Compound & Symmetry & Theory & Result \\
\hline
Au$_{2}$ZnSiS$_{4}$ & I$\bar{4}$ & PBEsol+D3(BJ) & cell volume per atom 19.5 Å^3/atom \\
La$_{2}$B$_{2}$C$_{3}$ & C2/m & DFT (r2SCAN) & per-atom electron population of the occupied La(5d) states 1.6; La 5d-band center vs. VBM (occupied states) -2.94 eV; per-atom electron population of the occupied La(4f) states 0.2; La 4f-band center vs. VBM (occupied states) -1.66 eV; per-atom electron population of the occupied B(2p) states 2.3; per-atom electron population of the occupied C(2p) states 3.4 \\
La5IrAu2N & Cmc21 & DFT (r2SCAN) & per-atom electron population of the occupied La(5d) states 2.0; occupied La 5d band centre relative to E$_{F}$ -2.32 eV; per-atom electron population of the occupied La(4f) states 0.2; occupied La 4f band centre relative to E$_{F}$ -2.37 eV; per-atom electron population of the occupied Ir(5d) states 8.0; occupied Ir 5d band centre relative to E$_{F}$ -2.90 eV \\
Ti3Ru4Al & Pmmm & hybrid DFT (HSE06) & calculated band gap 0.00 eV \\